DFT results

| Crystal | Space group | Case | Functional | Remark | Result |
|---|---|---|---|---|---|
| amorphous S-Ge-Se (30 at.% Ge and 30 at.% Se, balance S) | - | - | r2SCAN+rVV10 | a learned potential made the glass; its conductivities tend to be high | Cahill-Pohl minimum thermal conductivity at 300 K 0.30 W/(m K); Cahill-Pohl minimum thermal conductivity at high temperature 0.30 W/(m K); longitudinal speed of sound 2.42 km/s; transverse speed of sound 1.36 km/s |
| ZnBeSe2 | Cm | - | r2SCAN | - | largest Pockels coefficient 1.25 pm/V; largest n3r 18.7 pm/V; largest n3r over the permittivity along the field 2.16 pm/V |
| Ac<sub>2</sub>SeSBr<sub>2</sub> | No. 115 | (001) in-plane biaxial strain of +1.5%, no out-of-plane cell relaxation | r2SCAN | - | lowest optical phonon at the zone centre (negative if imaginary) 48.51 cm⁻¹; mean electronic relative permittivity 4.489; long-wavelength refractive index (mean over directions) 2.119; birefringence (extraordinary less ordinary index) -0.111 |
| CsTlTcF<sub>6</sub> | No. 102 | - | r2SCAN | - | energy above hull 59 meV/atom; cohesive energy 4.14 eV/atom; density 4.57 g/cm³; formation energy with spin-orbit coupling -2.528 eV/atom |
| Mg<sub>2</sub>HfZn<sub>6</sub> | No. 71 | - | r2SCAN | - | volume 16 Å³ per atom |
| Cs<sub>3</sub>SbF<sub>6</sub> | No. 4 | - | r2SCAN | - | calculated least direct gap 5.12 eV |
| Mn<sub>6</sub>FeCo | No. 123 | - | r2SCAN | - | absorption of a small sphere in water (400 to 700 nm) 11 μm²/μm³; absorption of a small sphere in water (700 to 1350 nm) 3.4 μm²/μm³ |
| CsPb2MnBr8 | P-1 | - | r2SCAN | - | mean field temperature 296 K; Curie Weiss temperature 296 K; magnon bandwidth 77 meV |
| Sc<sub>11</sub>Pd<sub>4</sub>Al<sub>9</sub> | No. 65 | - | r2SCAN | - | permittivity at 633 nm (ε1) -0.53; permittivity at 633 nm (ε2) 24 |
| Li3P7 | P212121 | at 300 K | r2SCAN | - | lattice thermal conductivity 0.86 W/(m K); isotopically pure lattice thermal conductivity 0.86 W/(m K); lattice thermal conductivity in 100 nm grains 0.74 W/(m K); lattice thermal diffusivity 0.48 mm²/s; isochoric heat capacity 1.77 MJ/(m³ K); heat capacity weighted anharmonic linewidth percent of frequency 4.9 |
| hexagonal Zr<sub>5</sub>Ge<sub>3</sub> (10-10) on top of orthorhombic CaZrO<sub>3</sub> (100) | - | - | r2SCAN+rVV10 | this method failed a lab check: work of separation | work of separation 2.35 J/m² |
| Ti<sub>3</sub>Zn<sub>2</sub>Ga | No. 65 | - | r2SCAN | - | electrons per atom (filled shells, Ga 4p) 3.0; band centre from the Fermi level (filled shells, Ga 4p) -2.93 eV |